First-principles data

tetragonal Au2RhSc in I4/mmm, tetragonal
functional: DFT (r2SCAN)
B_0: 164 GPa

orthorhombic ScGe3 in Cmcm, orthorhombic
functional: MACE-MPA-0 (machine-learned potential)
B_0: 74 GPa

hexagonal calcium monoselenide (CaSe) in P6_3/mmc, hexagonal
functional: DFT (PBEsol)
B_0: 51 GPa
expt.: CaSe (Fm-3m): bulk modulus = 51 GPa

tetragonal DyB2C2 in P4/mbm, tetragonal
functional: DFT (r2SCAN)
B_0: 190 GPa

monoclinic La6GeAs2Te3 in C2/m, monoclinic
functional: r2SCAN+rVV10
B_0: 64 GPa

orthorhombic YLa2SbO7 in Imma, orthorhombic
functional: DFT (r2SCAN)
B_0: 156 GPa

ScSe2 in C2/m
functional: DFT (r2SCAN)
B_0: 44 GPa

monoclinic ZnPtPd in Pm, monoclinic
functional: DFT (r2SCAN)
B_0: 195 GPa